Compound; Space group; Case; Theory; Remark; Adsorption energy of atomic hydrogen at the GGA-RPBE level [eV]
(210)-oriented Zn₄NiS₅ surface; I4̄, no. 82; -; RPBE; relaxed again into space group C2; 0.11
ZrWGe4; P6422; slab: large; RPBE; −0.64 eV on another face; -0.28